Simulation summary

[r²SCAN with HSE06 band edges] calcium bismuth hafnium oxide (CaBi2HfO6) (R3), N incorporated on the O sublattice (N(O)), Wyckoff position 9b at (0.01, 0.42, 0.78): number of unpaired electrons in the +3 charge state = 2, number of unpaired electrons in the +2 charge state = 1, number of unpaired electrons in the +1 charge state = 0.00, number of unpaired electrons in the -1 charge state = 0.00
[r²SCAN with HSE06 band edges] CaMg2N2 (P-3m1), interstitial N: number of unpaired electrons in the +2 charge state = 1, number of unpaired electrons in the +1 charge state = 2, number of unpaired electrons in the 0 charge state = 1, number of unpaired electrons in the -1 charge state = 0.00, number of unpaired electrons in the -3 charge state = 0.00
[r²SCAN with HSE06 band edges] cesium magnesium hydride (CsMgH3) (R-3m), H vacancy (V(H)), site multiplicity 18, Wyckoff letter h, frac. coords 0.14 0.86 0.56 (remark: further charges may be stable): number of unpaired electrons in the +1 charge state = 0.00, number of unpaired electrons in the 0 charge state = 1
[r²SCAN+rVV10 with HSE06 band edges] MgBeSn2As4 (I-4), Li on Mg's site (remark: further charges may be stable): number of unpaired electrons in the 0 charge state = 1, number of unpaired electrons in the -1 charge state = 0.00
[r²SCAN with HSE06 band edges] lutetium tungsten oxide (Lu2WO6) (P2_12_12_1), W-on-Lu antisite defect (W(Lu)), crystallographic site 4a located at 0.01, 0.1, 0.47 (remark: further charges may be stable): number of unpaired electrons in the +3 charge state = 0.00, number of unpaired electrons in the +2 charge state = 1, number of unpaired electrons in the 0 charge state = 1, number of unpaired electrons in the -2 charge state = 1, number of unpaired electrons in the -3 charge state = 0.00
[r²SCAN with HSE06 band edges] ordered ZnGe0.5Si0.5N2 (I-4), Al incorporated on the Si sublattice (Al(Si)): number of unpaired electrons in the +1 charge state = 0.00, number of unpaired electrons in the 0 charge state = 1, number of unpaired electrons in the -1 charge state = 0.00
[r²SCAN with HSE06 band edges] RhSbAs (P21/c), Sb vacancy: number of unpaired electrons in the 0 charge state = 1
[r²SCAN with HSE06 band edges] V2O3(SeO4)2 (C2/c), Nb incorporated on the vanadium sublattice (Nb(V)) (remark: further charges may be stable): number of unpaired electrons in the +3 charge state = 1, number of unpaired electrons in the 0 charge state = 0.00